DFT results

| formula | space group | system | functional | remark | result |
|---|---|---|---|---|---|
| 2D heterostructure MoSTe/W<sub>0.25</sub>Mo<sub>0.75</sub>S<sub>2</sub> | - | - | r2SCAN+rVV10 with HSE06 band edges | this method failed a lab check: barrier for holes | valence band lineup (W0.25Mo0.75S2 measured from MoSTe) -1.346 eV |
| La<sub>4</sub>Pd<sub>3</sub>O<sub>8</sub> | I4/mmm, #139 | biaxial ε<sub>∥</sub> = -0.8%, (001) plane | DFT (r2SCAN) | - | cell length a 4.107 Å; lattice constant c 25.82 Å; mass density 7.650 g/cm3; mean nearest-neighbour distance 2.210 Å; min. O–1NN distance 2.053 Å; largest O–ligand distance in the first coordination shell 2.390 Å |
| Rb4MgP2 | R-3m | - | HSEsol | - | average volume per atom 39.7 A^3/atom |
| SnGe<sub>7</sub>SeTe<sub>7</sub> | Cm, #8 | - | PET-OMat-S (machine-learned potential) | - | formation energy from the elements -0.13 eV/atom |
| C10H6CdN10O6 | C2/c | - | r2SCAN+rVV10 | - | hole effective mass along c 1.9 mₑ; m<sub>h</sub>* normal to the bc plane 22 mₑ |
| Mn<sub>2</sub>Mo | C2/m, #12 | - | BLYP | doubtful | D(E) averaged from about 0.2 eV below to about 0.2 eV above E<sub>F</sub> 1.377 states/eV per atom; spin polarisation near the Fermi level 8.69 %; largest atomic spin magnetic moment 2.287 μ_B |
| Ca2AsI | R-3m | - | r2SCAN+rVV10 | - | √⟨u_c²⟩ of Ca at 298 K 0.110 Å; rms displacement of Ca perpendicular to c at 298 K 0.107 Å; √⟨u_c²⟩ of As at 298 K 0.114 Å; rms displacement of As perpendicular to c at 298 K 0.092 Å; √⟨u_c²⟩ of I at 298 K 0.115 Å; rms displacement of I perpendicular to c at 298 K 0.128 Å |
| AlZn<sub>3</sub> | R-3m, #166 | biaxial ε<sub>∥</sub> = +3%, (0001) plane | PET-OMat-S (machine-learned potential) | - | average volume per atom 15.8 A^3/atom |